First-principles data

Within HSE06 hybrid DFT, Cs4PtAs2 (space group R-3m) is found to have a theoretical band gap of 0.94 eV.
orthorhombic NbGaSi (space group Cmcm, No. 63) (spin-orbit: if heavy) was studied in r2SCAN meta-GGA, where its phonon-limited resistivity at 300 K along the best direction in r2SCAN, with any correction for spin-orbit coupling equals 10.30 μΩ cm, its ratio of the highest to the lowest resistivity by direction in r2SCAN, with any correction for spin-orbit coupling equals 2.70, its phonon-limited resistivity at 77 K by Ziman's formula in r2SCAN, with any correction for spin-orbit coupling equals 1.72 μΩ cm, its rise of the phonon-limited resistivity with temperature at 300 K in r2SCAN, with any correction for spin-orbit coupling equals 0.397 % per K, its Drude lifetime of the electrons at 300 K in r2SCAN, with any correction for spin-orbit coupling equals 25.4 fs and its plasma energy in r2SCAN, with any correction for spin-orbit coupling equals 3.36 eV.
Within HSE06 hybrid DFT, a selenium antisite on the zinc site in cubic ordered ZnSe0.25S0.75 (space group P-43m, No. 215) is found to have a transition level above valence band (+2/+1) of 0.36 eV, a transition level below conduction band (+2/+1) of 2.70 eV, a transition level above valence band (+1/0) of 0.70 eV, a transition level below conduction band (+1/0) of 2.35 eV, a transition level above valence band (0/-1) of 2.19 eV and a transition level below conduction band (0/-1) of 0.87 eV.
A pair made of gallium on the zinc site and tin on the zinc site in wurtzite ZnO was studied in HSE06 hybrid DFT (remark: shallow levels aren't counted), where its highest stable charge equals 3 e and its lowest stable charge equals 1 e.
Germanium on the tin site in monoclinic Hf5SnSb2 (space group C2/c, No. 15) (1 in 4) was studied in PET-MAD-S 1.6 (machine-learned potential), where its substitution energy equals -0.83 eV.
amorphous Ba34Ti7Te59 oxide was studied in r2SCAN+rVV10 (remark: a learned potential made the glass; this method failed its lab check; its conductivities tend to be low), where its Allen-Feldman thermal conductivity (600 K) equals 0.439 W/(m K).
Within GGA-PBEsol, cubic MgPtAgIn (space group F-43m, No. 216) is found to have a resistivity at 300 K of 8.0 μΩ cm.
Within r2SCAN meta-GGA, CaFe2O4-type MgAl2O4 (at 300 K) is found to have a median speed (heat carriers along the best direction) of 3.8 km/s and a median lifetime (heat carriers along the best direction) of 1.6 ps.
Within r2SCAN+U, orthorhombic ScVF7 (space group Cmcm, No. 63) is found to have a mean Bader charge (Sc) of 2.31 e, a mean Bader charge (V) of 2.47 e and a mean Bader charge (F) of -0.68 e.
hexagonal Zr5Ga3 (space group P6_3/mcm, No. 193) was studied in r2SCAN meta-GGA, where its resistivity times mean free path along worst axis equals 36.2 ×10⁻¹⁶ Ω m² and its spin polarisation of current equals -2 %.
Within r2SCAN meta-GGA, tetragonal NiPdGe (space group P4/nmm, No. 129) is found to have an energy of formation of -0.44 eV per atom.
Within HSE06 hybrid DFT, a pair made of boron on the magnesium site and scandium on the magnesium site in B1 MgO (remark: shallow levels aren't counted) is found to have a highest stable charge of 2 e.